Compound  Space group  System  Method  Remark  Result  observed
ordered NaBa₀.₅Ca₀.₅Cl₃  R3  -  r²SCAN+rVV10  -  in-plane (ab) electron effective mass 0.48 mₑ; electron effective mass along [001] 0.46 mₑ  -
Ca₂CuF₈  C2/m  -  r2SCAN  -  ΔE to next VB (same spin) 0.00 eV  -
SrPtH4  Immm  -  r²SCAN-L  -  V/N 12.3 Å^3/atom  -
Lu2V2O7  C2/m  -  HSE06  the magnetic order is undecided  total magnetic moment per atom 0.18 Bohr magnetons per atom  Lu2V2O7 (pyrochlore, Fd-3m): saturation moment per atom = 0.169 μB (4.2 K)
Mn2Co3Al  Cmmm  +2.25% biaxial strain in the (100) plane  HSEsol  -  V/N 12.6 Å^3/atom  -
tetragonal OSn  -  vacancy–N defect pair (VO–NO)  HSE06  -  total magnetic moment in charge state +1 0 μ_B; total magnetic moment in charge state -1 0 μ_B  -
MoB(001) on top of HgF₂(100)  -  -  r²SCAN+rVV10 with HSE06 band edges  this method failed a lab check: a barrier's change between two metals on one substrate  n-type barrier height -0.0468 eV; p-type barrier height 2.53 eV  -
GaIn₂Se₂Te  Cm  -2% uniaxial strain along [100]  r²SCAN+D3(BJ)  -  V/N 29.6 Å^3/atom  -
vacancy-ordered double perovskite Cs₂HfI₆  -  -  r²SCAN+rVV10  -  vibrational Helmholtz energy A_vib at 50 K 10 meV/atom; vibrational Helmholtz energy A_vib at 100 K -3 meV/atom; vibrational Helmholtz energy A_vib at 200 K -43 meV/atom; vibrational Helmholtz energy A_vib at 298 K -96 meV/atom; vibrational Helmholtz energy A_vib at 600 K -302 meV/atom; vibrational Helmholtz energy A_vib at 1000 K -636 meV/atom  -
AlGe₃La₄  Pmm2  -  r2SCAN  -  E_form -0.84 eV per atom  -
BeS₃Zn₂  R3m  -  r2SCAN  -  reciprocal of the direction-averaged inverse hole effective mass 0.533 mₑ  -
S₃Zr₂  P2₁/m  -  r2SCAN  -  total solar absorptance of an opaque surface 58 %; daylight transmission at 10 nm thickness 73 %; width of the hyperbolic region 0.00 eV; average interband ε₂ between 800 and 2500 nm 28  -
SiGe7  R3  -  r2SCAN  metallic, and in good metals electrons carry most of the heat; the lattice part leaves out scattering by electrons, so may be too high  lowest q = 0 optical phonon frequency ν_opt (minus sign if imaginary) 92.82 cm⁻¹; Tr(κL)/3 at 300 K 12.88 W/m-K; c-axis lattice thermal conductivity at 300 K 12.91 W/m-K; κl,avg (300 K, no isotope scattering) 13.71 W/m-K  -
N₂O₃Zr₃  Cm  C at the O position (CO), site 2a at 0.55 0 0.01  HSE06  further charges may be stable  transition level (4+/3+) above Ev 1.05 eV; transition level (4+/3+) below Ec 2.82 eV; triple donor level (3+/2+) above Ev 1.11 eV; triple donor level (3+/2+) below Ec 2.77 eV; transition level (2+/2-) above Ev 1.85 eV; transition level (2+/2-) below Ec 2.03 eV  -
Au6Sn7Si3P12  R3  -  HSE06  -  calculated Eg 0.59 eV  -
InPO4  I-4  -  MACE-MPA-0 (machine-learned potential)  -  E_form -2.15 eV per atom  -
BaCeI₄  C2/c  -  HSE06  -  maximum absolute site-projected moment within Ce spheres 1.05 μ_B  -
HfMoO₆Ta₂  R3  -  r2SCAN  without LO-TO splitting  highest Γ-point phonon frequency 611 cm⁻¹  -
m-O₂Zr  -  Sr–Al defect pair (SrZr–AlZr)  HSE06  the host may rearrange around Al_Zr–Sr_Zr(0); the host may rearrange around Al_Zr–Sr_Zr(-1)  acceptor level (0/-) above Ev 0.61 eV; acceptor level (0/-) below Ec 4.60 eV  -
Al₅Si₆Y₄  Cmc2₁  -  r2SCAN  -  plasma frequency ωp 2.00 eV; vF,rms 2.78 ×10⁵ m/s; ρλ 38.5 ×10⁻¹⁶ Ω m²; ħω_p,min 1.66 eV; largest intraband plasma frequency 2.53 eV; resistivity × MFP along the best axis 26.7 ×10⁻¹⁶ Ω m²  -
La₂MgPd₅  I4mm  -  r2SCAN  -  lightness (L*) 73; CIE 1976 a* coordinate 2; b* coordinate in CIELAB colour space 2; C*ab 3  -
C₁₆H₁₆O₅  C2  -  r²SCAN+rVV10  -  mean atoms-in-molecules (AIM) charge on C 0.27 e; mean atoms-in-molecules (AIM) charge on H 0.09 e; mean atoms-in-molecules (AIM) charge on O -1.17 e  -
AlCHfTa  P6̄m2  -  r2SCAN  -  elastic stiffness C11 344 GPa; elastic stiffness C12 88.7 GPa; elastic stiffness C13 108 GPa; elastic stiffness C33 298 GPa; elastic stiffness C44 138 GPa  -
Ru₂Y₂Zn  Immm  -  r2SCAN  -  elastic stiffness C11 164 GPa; elastic stiffness C12 109 GPa; elastic stiffness C13 63.8 GPa; elastic stiffness C22 176 GPa; elastic stiffness C23 86.5 GPa; elastic stiffness C33 144 GPa  -
As₂O₉Zr₂  C2/m  electron transport  HSE06 + spin-orbit coupling  -  thermopower at 600 K for a doping level of 1e+18 cm⁻³ -814 μV K⁻¹; thermopower at 600 K for a doping level of 1e+19 cm⁻³ -616 μV K⁻¹; thermopower at 600 K for a doping level of 1e+20 cm⁻³ -418 μV K⁻¹; thermopower at 600 K for a doping level of 1e+21 cm⁻³ -223 μV K⁻¹  -
Hg₃Y  P6₃/mmc  -  r2SCAN  -  ρ(300 K) 27.0 uOhm cm  -
BiHf₂Sb₂Sn  Cm  -  r2SCAN  -  average DOS within approximately ±0.4 eV of the Fermi level 0.354 states/eV per atom; highest zone-center phonon frequency of the computed cell 199.6 cm⁻¹; mixing enthalpy with respect to P4̄m2 Hf₂SnSb₃ and P4̄m2 Hf₂SnBi₃ 14.90 meV/atom  -
CrGa₂O₈Te  Cmmm  +2.4% biaxial strain in the (001) plane  PBEsol  -  V/N 10.6 Å^3/atom  -
V5Al  C2/m  -  SCAN  -  calculated Eg 0.00 eV  -
Mg5Ag2Ga2  C2/m  -  r2SCAN  -  ħω_p (intraband, unscreened) 5.08 eV; smallest eigenvalue of the unscreened plasma frequency tensor 4.71 eV; lowest plasmon energy 11.41 eV; Q_LSP (−ε′/ε″) at 633 nm 0.43; total solar absorptance of an opaque surface 27 %; daylight transmission at 10 nm thickness 13 %  -
AuCu₃Pt  C2/c  -  r2SCAN  -  N_5d(EF) of Pt in states/(eV·Pt atom) 0.30; N_3d(EF) of Cu in states/(eV·Cu atom) 0.13; N_5d(EF) of Au in states/(eV·Au atom) 0.072  -
beta-As₂Th  -  -  r2SCAN  -  E_form -1.21 eV per atom  -